Simulation summary

- cesium iodate (R3m, rhombohedral): PBE+D3 volume of the conventional unit cell (hexagonal axes, 15 atoms) 310.8 Å³
- YZn<sub>2</sub>Zr (P4/mmm, tetragonal): PBEsol volume of the conventional unit cell (Z = 1) 78.61 Å³
- GePt<sub>4</sub>Si<sub>3</sub>Ti<sub>4</sub> (P-43m, cubic): LDA volume of the conventional unit cell (12 atoms) 197.1 Å³
- BiPTeZn (R-3m, rhombohedral): r²SCAN+D3(BJ) volume of the conventional unit cell (hexagonal axes, 24 atoms) 618.7 Å³, volume per atom 25.78 Å³
- cubic Laves phase Ni<sub>2</sub>Y: PBE volume of the conventional unit cell (24 atoms) 371.3 Å³
- Ti6ZnSi (P-6m2): r²SCAN volume of the conventional unit cell 125.8 Å³, number of atoms in the cell 8, volume per atom 15.72 Å³
- TiPtSe4 (P-3m1): GFN1-xTB (tight binding) (remark: doubtful: it relaxed to a cell whose proportions differ from the given one's by over 8%) volume of the conventional unit cell 113.4 Å³, number of atoms in the cell 6, volume per atom 18.91 Å³
- Cu<sub>6</sub>Ga<sub>4</sub>HfZn<sub>2</sub> (Immm, orthorhombic): r²SCAN volume of the conventional unit cell 353.6 Å³, number of atoms in the cell 26